Simulation summary

GFN1-xTB (tight binding) predicts that Ge9Si (I-4) has a unit cell volume of 482.2 Å³, a number of formula units Z of 2 and a volume per atom of 24.11 Å³.

PET-OMat-S (machine-learned potential) predicts that delafossite AlCuO2 (No. 166) has a volume of the unit cell (hexagonal axes, Z = 3) of 122.4 Å³.

HSE06 gives ZnP2 (P41212) a cell volume V (24 atoms) of 479.5 Å³.

r2SCAN+rVV10 predicts that Pt4SnS3Se7 (No. 156) has a cell volume of 319.9 Å³, a number of formula units Z of 1 and a volume per atom of 21.32 Å³.

r2SCAN+rVV10 predicts that VTa2Te2Se4 (No. 156) has a cell volume of 217.9 Å³, a number of formula units Z of 1 and a volume per atom of 24.21 Å³.

PBEsol predicts that γ′-AlNi3 (Pm-3m) has a cell volume V (Z = 1) of 43.61 Å³.

N12 predicts that CdPt2Fe (No. 123) has a volume of the conventional unit cell of 60.64 Å³ and a number of formula units Z of 1.

r2SCAN predicts that Li3O4 (No. 187) has a conventional cell volume of 59.99 Å³ and a number of formula units Z of 1.

MACE-MPA-0 (machine-learned potential) gives Y2Sc2CSn2 (No. 139) a cell volume V (14 atoms) of 317.3 Å³.

SevenNet-0 (machine-learned potential) gives CuAuSi (No. 216) a volume of the unit cell of 192.2 Å³ and a number of atoms in the cell of 12.

r2SCAN+rVV10 predicts that BiCs2Sb (No. 19) has a unit cell volume of 765.8 Å³, a number of formula units Z of 4 and a volume per atom of 47.86 Å³.

PBE+D3(BJ) predicts that Ti2SSe3 (No. 156) has a volume of the unit cell of 119.4 Å³ and a number of formula units Z of 1.

PBE gives Pt6Pd2Rh (No. 71) a unit cell volume (18 atoms) of 276.7 Å³.

PBE gives β-Zr (Im-3m) a conventional cell volume of 45.59 Å³, a number of atoms in the cell of 2 and a volume per atom of 22.79 Å³.

r2SCAN+rVV10 predicts that SnBiBr2 (No. 164) has a volume of the unit cell (Z = 2) of 279.8 Å³ and a volume per atom of 34.98 Å³.

PBEsol predicts that GaPd2Li5 (No. 115) has a unit cell volume of 111.9 Å³, a number of formula units Z of 1 and a volume per atom of 13.99 Å³.

SOGGA gives Sc3Cu3SeS5 (No. 157) (remark: doubtful: it relaxed to a cell whose proportions differ from the given one's by over 8%) a unit cell volume (12 atoms) of 236.2 Å³ and a volume per atom of 19.69 Å³.

LDA gives BiAuCsRb (No. 40) a volume of the unit cell of 604.2 Å³ and a number of formula units Z of 4.

PBE0 predicts that Pa4Tl11LiF32 (No. 44) has a volume of the conventional unit cell (96 atoms) of 1915 Å³.

r2SCAN+rVV10 predicts that RuLaSi3 (No. 107) has a unit cell volume (10 atoms) of 179.8 Å³ and a volume per atom of 17.98 Å³.

r2SCAN predicts that BiSeO3Cl (No. 19) has a volume of the conventional unit cell of 452.2 Å³, a number of formula units Z of 4 and a volume per atom of 18.84 Å³.

r2SCANh predicts that Ga4Au3NaS8 (No. 1) has a unit cell volume of 365.6 Å³ and a number of formula units Z of 1.

LDA gives AlGe2TaO6 (Fm-3m) a volume of the conventional unit cell of 436.4 Å³ and a number of atoms in the cell of 40.

PBEsol predicts that Au3Cu (Pm-3m) has a cell volume V of 62.65 Å³, a number of atoms in the cell of 4 and a volume per atom of 15.66 Å³.